DFT results

Na3DyCl6 in P2_1/c, substitutional Mg on the Na site, position 2a, x/a = 0, y/b = 0, z/c = 0 by r²SCAN+rVV10 with HSE06 band edges (remark: further charges may be stable) => ZPL energy for hole capture by the 0 charge state 5.36 eV, dFC (hole capture, initial charge state 0) 0.93 eV, average phonon energy ⟨ħω⟩ for hole trapping at a defect of charge 0 28 meV, lower bound on the HR factor for hole capture at charge 0 32.7, classical hole capture barrier from the configuration coordinate diagram (initial charge 0) 5.31 eV, vertical emission energy for radiative hole capture by the 0 state 4.43 eV
In5Sb in Cmmm by DFT-r2SCAN => CIELAB lightness L* 94, a* value 0.00, CIELAB yellow-blue coordinate b* 0.00, colour coordinate C* (CIELAB) 0.00
Nb3CrAl2Si2 in P3m1 by PET-OMat-S (machine-learned potential) (remark: without LO-TO splitting) => highest phonon wavenumber at q = 0 (without LO–TO splitting) 437 1/cm
GaAlBP3 in Imm2 by DFT-HSE06 => theoretical Eg (direct) 1.553 eV
RbKPdBr4 in Pmmm, at a pressure of 6 GPa by DFT-PBEsol => minimum optical phonon frequency ω_min at the Γ point (imaginary modes negative) 75.78 1/cm
In2Se3 in Cc, substitutional Br on the Se site, 4a site (0.12, 0.42, 0.35), most favorable growth conditions for the defect by r²SCAN+rVV10 with HSE06 band edges => defect formation energy ΔHD,q (q = +1, EF = EV) -0.55 eV, defect formation energy ΔHD,q (q = 0, EF = EV) 0.92 eV, defect formation energy ΔHD,q (q = -1, EF = EV) 2.44 eV
Fe3Ir4Si in I4/mmm by optB86b-vdW (remark: not the ground state) => average DOS within approximately ±0.2 eV of the Fermi level 1.134 states/eV per atom, spin polarization near EF -30.65 %, maximum local spin moment 2.586 μ_B
CaHfRh2 in P4/mmm by DFT-r2SCAN (remark: metallic, and in good metals electrons carry most of the heat) => B/G ratio 2.34, longitudinal speed of sound 4.33 km s⁻¹, vt 2.26 km s⁻¹, vm 2.53 km s⁻¹, Debye temperature 284 K, lower limit of lattice thermal conductivity 0.70 W/mK
Hf4SiN3 in P6_3/mmc by DFT-HSE06 => theoretical band-gap energy 0.00 eV
CsRb2LiF4 in Imm2 by r²SCAN+D3(BJ) => minimum optical phonon frequency ω_min at the Γ point (imaginary modes negative) 45.19 1/cm, direction-averaged optical dielectric constant 2.144, zero-frequency electronic refractive index (directional average) 1.464
C11H13ClN2O2 in P2_1 by r²SCAN+rVV10 => average partial charge on carbon by Bader partitioning 0.23 e, average partial charge on hydrogen by Bader partitioning 0.24 e, average partial charge on oxygen by Bader partitioning -1.23 e, average partial charge on nitrogen by Bader partitioning -1.25 e, average partial charge on chlorine by Bader partitioning -0.75 e
UIrGa5 in P4/mmm by DFT-PBEsol => B0 124 GPa
CsSrBi in Pnma, (101) surface by r²SCAN+rVV10 => VBM depth below vacuum 2.40 eV
NaSnBr3 in P1 by B1WC => theoretical band-gap energy 2.92 eV
C12H10Cl3N2Sb in P-1, (001) surface, ending in Cl over 5 H by r²SCAN+rVV10 => E_surf 0.15 J m⁻²
MnGaPa2O8 in C2/m by DFT-r2SCAN => convex hull distance ΔE_hull 114 meV per atom, atomization energy per atom 6.46 eV per atom, density ρ 7.66 g/cc, SOC-corrected formation energy -3.018 eV per atom
ZrTiPd14 in P4/mmm by DFT-r2SCAN => Re(ε) at 633 nm -4.0, ε2 at 633 nm 29
MgZn3Se4 in I-42m, interstitial Zn by r²SCAN with HSE06 band edges (remark: further charges may be stable) => (2+/+) defect level above the top of the valence band 2.15 eV, (2+/+) defect level below the bottom of the conduction band 0.53 eV, (+/0) defect level above the top of the valence band 2.25 eV, (+/0) defect level below the bottom of the conduction band 0.43 eV
D022 VPd3 by DFT-r2SCAN => theoretical band-gap energy 0.00 eV
MnPt6Al5 in C2/m by DFT-r2SCAN => density of states at the Fermi level 0.27 per eV per atom
Ba–InP(110) interface by r²SCAN with HSE06 band edges (remark: this method failed a lab check: a barrier's change between two contacts on one III–V crystal; this method failed a lab check: a barrier's change between two nitrides or other such compounds on Si or Ge) => Schottky barrier Φn 0.122 eV, Schottky barrier Φp 1.21 eV
MnCoSn4 in I4/m by DFT-r2SCAN => elastic constant C16 5.5 GPa
Y4Ni2Ag5 in P2/m by DFT-r2SCAN => G 22.5 GPa, modulus of elasticity 61.3 GPa, negative ratio of transverse to axial strain 0.36, density ρ 7.24 g/cc, incompressibility K 74.8 GPa, universal anisotropy 0.98
BaGd2PdO5 in P4/mbm, T/K = 600 by DFT-r2SCAN => frequency ω at which the normalized cumulative κL of 100 nm grains reaches 50% 77 1/cm, frequency ω at which the normalized cumulative κL of 100 nm grains reaches 90% 382 1/cm
FePSe in P2_1/c by r²SCAN + spin-orbit coupling (remark: The undoped crystal's own electrons and holes change the coefficient by 10 μV/K or more up to 10¹⁹ per cm³ at 900 K, and the second set's often at heavier doping and lower temperature too. Those values, of which some even have their sign reversed, hang on the gap, and on giving electrons and holes the same relaxation time. r2SCAN usually makes a gap too narrow) => intrinsic Seebeck coefficient along the direction of highest electrical conductivity at 600 K -506 μV K⁻¹, intrinsic Seebeck coefficient along the direction of highest electrical conductivity at 900 K -438 μV K⁻¹, thermoelectric power of the undoped crystal along its second-best conducting axis at 600 K 37 μV K⁻¹, thermoelectric power of the undoped crystal along its second-best conducting axis at 900 K -30 μV K⁻¹, intrinsic Seebeck coefficient along the least conductive principal axis at 600 K -479 μV K⁻¹, intrinsic Seebeck coefficient along the least conductive principal axis at 900 K -332 μV K⁻¹
NiGe(BO3)2 in R-3 by r²SCAN+U (remark: the magnetic order is undecided) => site magnetic moment (max.) 1.74 μ_B, volume magnetization μ0M 0.27 T, energetic preference for ferromagnetism over the lowest-lying alternative ordering 0.0 meV per magnetic atom
benitoite-type KCaP3O9, p-type carriers by HSE06 + spin-orbit coupling => Seebeck coefficient at 300 K and a carrier concentration of 1e+18 cm⁻³ 720 μV K⁻¹, Seebeck coefficient at 300 K and a carrier concentration of 1e+19 cm⁻³ 522 μV K⁻¹, Seebeck coefficient at 300 K and a carrier concentration of 1e+20 cm⁻³ 324 μV K⁻¹, Seebeck coefficient at 300 K and a carrier concentration of 1e+21 cm⁻³ 129 μV K⁻¹
CaSn2Ge in P4/mmm by DFT-r2SCAN => ε2 at 3 eV excluding the intraband (Drude) term 6.7, ε2 at 5 eV excluding the intraband (Drude) term 4.7
K2PtBr4 in P4/mmm by r²SCAN+rVV10 and r²SCAN => electron polaron coupling constant α 3.45, polaron binding energy E_pol (electron) 59 meV, e⁻ polaron eff. mass 1.8 m_e, mean LO phonon frequency ωLO 16 meV
Ca2N2F in C2/c, p-type carriers by HSE06 + spin-orbit coupling => peak relaxation-time-normalized power factor at 300 K 0.0016 ×10¹⁰ W/(m K² s), peak relaxation-time-normalized power factor at 600 K 0.012 ×10¹⁰ W/(m K² s), peak relaxation-time-normalized power factor at 900 K 0.054 ×10¹⁰ W/(m K² s)
FeNbO4 in F222 by DFT-PBEsol => maximum local spin moment 3.602 μ_B
Sr2CuN in Cmcm by DFT-r2SCAN => Vzz(Cu) -3.33 ×10²¹ V/m², Cu-site field-gradient asymmetry parameter 0.39, absolute value of eQV_zz/h at the copper nucleus 17.7 MHz, highest-frequency Cu NQR line 9.08 MHz, Vzz(N) 0.59 ×10²¹ V/m², N-site field-gradient asymmetry parameter 0.30